DFT results

CuNiO6Si2 (space group #15); r2SCAN (remark: another spin order may be lower); total magnetic moment per formula unit 3.0 μB
CdGd2PbRh4 (space group #123); r2SCAN; total magnetic moment per formula unit 14.14 μB